Calculated properties

We ran HSE06 hybrid DFT on Gd substituting for La (Gd(La)) in amorphous La18.18Si18.18O63.64 (remark: this method missed its lab check; a learned potential made the glass; only 2 of 6 sites gave a value) and found that its standard deviation of the vertical -1 → 0 trap level above the valence band edge, taken over sites is 0.65 eV.
When H on O's site in amorphous SrTiO3 is calculated with HSE06 hybrid DFT (remark: this method missed its lab check; a learned potential made the glass; only 2 of 6 sites gave a value), the standard deviation of the vertical +1 → 0 trap level above the valence band edge, taken over sites is 0.02 eV.
When Cu substituting for Ti (Cu(Ti)) in amorphous Ti33.33O66.67 is calculated with HSE06 hybrid DFT (remark: this method missed its lab check; a learned potential made the glass; often inside a band), the standard deviation of the vertical -2 → -3 trap level above the valence band edge, taken over sites is 0.09 eV.
When Zr on W's site in amorphous WO3 is calculated with HSE06 hybrid DFT (remark: this method missed its lab check; a learned potential made the glass; only 3 of 6 sites gave a value), the standard deviation of the vertical -2 → -1 trap level above the valence band edge, taken over sites is 0.40 eV.